Computed values

Formula	Symmetry	Case	Functional	Remark	Result
tetragonal Cu$_{2}$Be$_{4}$SiO$_{8}$	P4$_{2}$/mcm, tetragonal	-	r²SCAN+U	-	formation energy from the elements -2.4 eV/atom
Sb substituting for As at the Al$_{0.25}$Ga$_{0.75}$As/GaAs(001) heterointerface	-	1.56×10¹⁴ cm⁻²	HSE06	-	energy change on moving the impurity from the main interface site to the As site in the bulk of GaAs 0.00 eV; energy on the As site in the fourth atomic layer of GaAs relative to the main interface site 0.00 eV; solute energy relative to the main interface site (substituted for As, second atomic layer on the GaAs side) 0.00 eV; energy change on moving the impurity from the main interface site to the As site in the bulk of Al$_{0.25}$Ga$_{0.75}$As 0.07 eV
monoclinic HfO$_{2}$	-	substitutional strontium impurity at the hafnium site	r²SCAN	the host may rearrange around Sr_Hf(0)	(0/-2) charge transition level above the VBM 0.41 eV
rhombohedral CdZnSSe	R3m, rhombohedral	-	LDA	-	lowest zone-center optical phonon frequency (negative if imaginary) 29.02 cm-1